Crystal & Symmetry & Method & Result \\
\hline
AgGaAl4S8 & P-42m & r²SCAN & zz component of the Ag electric-field-gradient tensor in its principal axis system -6.28 ×10²¹ V/m²; Ag quadrupolar asymmetry parameter ηQ 0.00; zz component of the Ga electric-field-gradient tensor in its principal axis system -0.94 ×10²¹ V/m²; Ga quadrupolar asymmetry parameter ηQ 0.00; Ga NQCC (absolute value) 3.88 MHz; highest pure quadrupole resonance frequency of gallium 1.94 MHz \\
Ti4C2SbTe & P-6m2 & r²SCAN & zz component of the C electric-field-gradient tensor in its principal axis system 0.19 ×10²¹ V/m²; C quadrupolar asymmetry parameter ηQ 0.00; zz component of the Sb electric-field-gradient tensor in its principal axis system -26.6 ×10²¹ V/m²; Sb quadrupolar asymmetry parameter ηQ 0.00; Sb NQCC (absolute value) 349 MHz; highest pure quadrupole resonance frequency of antimony 105 MHz \\